formula  symmetry  theory  result
C13H13ClN2OS  P-1  r2SCAN+rVV10  quadrupole coupling size (S) 34.9 MHz; highest NQR line (S) 18.4 MHz; field gradient Vzz (Cl) 35.0 ×10²¹ V/m²; field gradient's asymmetry (Cl) 0.09; quadrupole coupling size (Cl) 69.0 MHz; highest NQR line (Cl) 34.6 MHz
BaCaNiF6  P-31c  r2SCAN+U  quadrupole coupling size (Ca) 2.16 MHz; highest NQR line (Ca) 0.462 MHz; field gradient Vzz (Ni) 0.104 ×10²¹ V/m²; field gradient's asymmetry (Ni) 0.00; quadrupole coupling size (Ni) 0.409 MHz; highest NQR line (Ni) 0.204 MHz